Q: What does r2SCAN+rVV10 give for NaAg3TiSe4 (P-43m)?
A: The unit cell volume is 237.2 Å³ and the number of formula units Z is 1.